According to r2SCAN, Ca2HgBiAs in Cmc21 has a net moment of 0.00 μB/formula unit.